{"compound": "CsCdHSe2", "space_group": "Cmme", "method": "HSE06 hybrid DFT", "theoretical bandgap energy [eV]": 2.95}
{"compound": "Cs5TaS4Br2", "space_group": "Amm2", "method": "HSE06 hybrid DFT", "theoretical bandgap energy [eV]": 3.99}
{"compound": "MoNi4Rh", "space_group": "F-43m", "method": "r2SCAN meta-GGA", "theoretical bandgap energy [eV]": 0.00}
{"compound": "CsCl-type MnHg", "space_group": "Pm-3m", "method": "r2SCAN meta-GGA", "theoretical bandgap energy [eV]": 0.00, "experiment": "band gap 0 eV (metallic, no gap)"}
{"compound": "SnPbO2", "space_group": "P21/m", "system": "4 + 4 superlattice", "method": "HSE12s", "theoretical bandgap energy [eV]": 0.37}
{"compound": "NaBiSe2", "space_group": "R-3m", "method": "HSE06 hybrid DFT", "theoretical bandgap energy [eV]": 1.70}
{"compound": "ordered CoIn0.2Al0.8", "space_group": "P4/mmm", "system": "(1 1 0) face, 4.0 Å thin film", "method": "r2SCAN meta-GGA", "theoretical bandgap energy [eV]": 0.00}
{"compound": "PuSe2I2", "space_group": "P-1", "method": "HSE06 hybrid DFT", "theoretical bandgap energy [eV]": 0.84}
{"compound": "ScCoC2", "space_group": "P4/nmm", "system": "(100) surface, 8.3 Å film", "method": "HSE06 hybrid DFT", "theoretical bandgap energy [eV]": 0.00}
{"compound": "Ca8Mg2Rh", "space_group": "C2/m", "system": "(0 0 1) face, 6.7 Å thin film", "method": "r2SCAN meta-GGA", "theoretical bandgap energy [eV]": 0.00}
{"compound": "Al4NAs2P", "space_group": "R3m", "method": "r2SCAN meta-GGA", "theoretical bandgap energy [eV]": 0.19}
{"compound": "MgCoGa", "space_group": "I4mm", "method": "r2SCAN meta-GGA", "theoretical bandgap energy [eV]": 0.00}
{"compound": "KNaS", "space_group": "P4/nmm", "method": "vdW-DF", "theoretical bandgap energy [eV]": 2.48}
{"compound": "Cs2AcLaSe4", "space_group": "P2/m", "method": "B3PW91", "theoretical bandgap energy [eV]": 3.50}
{"compound": "SnPt4S3Se7", "space_group": "P3m1", "method": "DFT-LDA", "remark": "doubtful: the gap is so narrow that the bands may be crossed or inverted", "theoretical bandgap energy [eV]": 0.05}
{"compound": "KZrCl14", "space_group": "P1", "method": "HSE06 hybrid DFT", "theoretical bandgap energy [eV]": 1.59}
{"compound": "Hf2TiTe6", "space_group": "P-3m1", "system": "(0001) plane strained biaxially by +2%", "method": "r2SCAN+D3(BJ)", "theoretical bandgap energy [eV]": 0.00}
{"compound": "NaHgCrCl6", "space_group": "P-31c", "method": "HSE06 hybrid DFT", "theoretical bandgap energy [eV]": 3.84}
{"compound": "CsPdNpSe3", "space_group": "Cmcm", "method": "r2SCAN+rVV10", "theoretical bandgap energy [eV]": 0.00}
{"compound": "InGa2BSb3P", "space_group": "Cm", "system": "on the lattice of InGa2BAs3P", "method": "MGGAC", "theoretical bandgap energy [eV]": 0.00}
{"compound": "CaY4", "space_group": "I4/m", "method": "r2SCAN meta-GGA", "theoretical bandgap energy [eV]": 0.00}
{"compound": "Sr2MnCdO2Se2", "space_group": "Cm", "system": "using the Sr2MnZnO2Se2 cell parameters", "method": "HSEsol", "theoretical bandgap energy [eV]": 2.69}
{"compound": "CaTiS3", "space_group": "Pnma", "method": "HSE06 hybrid DFT", "theoretical bandgap energy [eV]": 1.03}
{"compound": "Nb2SnSe6", "space_group": "C2/m", "method": "r2SCAN-L", "theoretical bandgap energy [eV]": 0.00}
{"compound": "CoRhPt", "space_group": "I4mm", "method": "HSE06 hybrid DFT", "theoretical bandgap energy [eV]": 0.00}
{"compound": "ordered NiGe1.5Si0.5", "space_group": "Aem2", "system": "4.5 GPa", "method": "v2-sregTM", "theoretical bandgap energy [eV]": 0.00}
{"compound": "TiCu4ZnGa2", "space_group": "P4/mmm", "method": "r2SCAN meta-GGA", "theoretical bandgap energy [eV]": 0.00}
{"compound": "LaYSeS", "space_group": "R3m", "method": "HSE06 hybrid DFT", "theoretical bandgap energy [eV]": 0.00}
{"compound": "Pb2MnReO6", "space_group": "C2/m", "method": "HSE06 hybrid DFT", "theoretical bandgap energy [eV]": 0.13}
{"compound": "RbAs2F7", "space_group": "P1", "method": "HSE06 hybrid DFT", "theoretical bandgap energy [eV]": 6.47}
{"compound": "C6H10O6", "space_group": "C2", "system": "at 4 GPa", "method": "ωB97X", "theoretical bandgap energy [eV]": 11.34}
{"compound": "Ag6SiO4(SeO4)", "space_group": "I41/amd", "method": "HSE06 hybrid DFT", "theoretical bandgap energy [eV]": 0.81}